According to r2SCAN+rVV10 with HSE06 band edges, F-43m SiC(110) on Fd-3m C(110) has a valence offset (film less substrate) of -0.254 eV and a conduction offset (film less substrate) of -3.33 eV. Measurements on C on SiC (4H) find a Schottky barrier for holes of 2.7 eV (graphite multilayer contact, solid state graphitization) and a Schottky barrier for electrons of 0.85 eV ((0001) face, deposited graphene contact, average of local values, local I-V). According to r2SCAN+rVV10 with HSE06 band edges, tetragonal ZnGa2S4(100) on orthorhombic Zn2PN3(100) has a valence offset (film less substrate) of -2.41 eV and a conduction offset (film less substrate) of -3.04 eV. At the r2SCAN+rVV10 with HSE06 band edges level, Fm-3m ScN(100) on P63mc GaN(10-10) (remark: this method missed its lab check) shows a valence offset (film less substrate) of 1.28 eV and a conduction offset (film less substrate) of -1.00 eV. At the r2SCAN+rVV10 with HSE06 band edges level, tetragonal InGaSb2(100) [zincblende (110)] on tetragonal SnO(001) shows a valence offset (film less substrate) of 0.02 eV and a conduction offset (film less substrate) of -0.11 eV.